DFT results

With LDA, we obtain for Cu$_2$GeSe$_3$ [Cmc2$_1$, orthorhombic] (remark: doubtful: it includes the strain energy of another functional's geometry) an energy relative to the Imm2 phase of 16.03 meV atom⁻¹.